{"formula": "Cu2 Ge1 S2 Se1 (010) surface", "sg": "Imm2, no. 44", "case": "11.2 Å film", "xc": "HSE06", "calculated band gap [eV]": 0.8}
{"formula": "InRhCl6", "sg": "C2", "xc": "HSE06", "calculated band gap [eV]": 3.4}
{"formula": "C16H16N2O5Zn", "sg": "P-1, no. 2", "xc": "HSE06", "calculated band gap [eV]": 4.7}
{"formula": "Ga2 N1 P1", "sg": "Cm, no. 8", "xc": "SCAN", "calculated band gap [eV]": 0.2}
{"formula": "ordered Ge0.75Si0.25", "sg": "P-4m2, no. 115", "case": "at 4 GPa", "xc": "HSE06", "calculated band gap [eV]": 1.0}
{"formula": "Ir1 V5", "sg": "Cmmm, no. 65", "xc": "HSE03+SOC", "calculated band gap [eV]": 0.0}
{"formula": "CuInNpSe3", "sg": "Cmcm", "xc": "HSE06", "calculated band gap [eV]": 0.9}
{"formula": "Br2 Er1 Gd1 O2", "sg": "P4mm, no. 99", "xc": "HSE06", "remark": "4f levels left out", "calculated band gap [eV]": 5.5}